Computed values

Ga2Au7Ca2 (C2/m) by r²SCAN -> volume of the conventional unit cell 452.8 Å³, number of formula units Z 2
Cr3Si-type PtTi3 by GGA-PBEsol -> cell volume V (8 atoms) 123.6 Å³
Pd (Im-3m) by r²SCAN -> conventional cell volume (2 atoms) 30.37 Å³
La4Cu3Si3I (P-6m2) by r²SCAN -> unit cell volume 265.2 Å³, number of atoms in the cell 11, volume per atom 24.11 Å³